Within r2SCAN meta-GGA, Ca7SnGe2N2 (Cmmm) is found to have a Ca 3d contribution to N(EF) in states per eV per Ca atom of 0.11, a Sn 5s contribution to N(EF) in states per eV per Sn atom of 0.003, a Sn 5p contribution to N(EF) in states per eV per Sn atom of 0.71, a Ge 4s contribution to N(EF) in states per eV per Ge atom of 0.042, a Ge 4p contribution to N(EF) in states per eV per Ge atom of 0.29 and a N 2p contribution to N(EF) in states per eV per N atom of 0.045.